First-principles data

When Pb4CdS4Se (Cm) is calculated with DFT-PBE, the calculated electronic band gap is 0.93 eV.
We ran hybrid DFT (HSE06) on CaP6 (Pm-3m) and found that its calculated electronic band gap is 0.00 eV.
We ran hybrid DFT (HSE06) on In2Ga3AlAs6 (Cm) (under biaxial strain of +0.5% in the (001) plane) and found that its calculated electronic band gap is 0.99 eV.
We ran HSE03 on CaMg3O4 (Pm-3m) and found that its calculated electronic band gap is 5.01 eV.
We ran hybrid DFT (HSE06) on ZrPtSn (F-43m) and found that its calculated electronic band gap is 1.30 eV.
In the lab, ZnSe0.5Te0.5 (alloy, F-43m) shows a band gap of 2.3 eV. When Zn2TeSe (P-4m2) is calculated with HSEsol, the calculated electronic band gap is 1.85 eV.
We ran hybrid DFT (HSE06) on HfSnS3 (Pnma) and found that its calculated electronic band gap is 1.67 eV.
When Hf3ZrN4 (C2/m) (+3% uniaxial strain along [010], other dimensions held) is calculated with DFT-PBEsol, the calculated electronic band gap is 0.00 eV.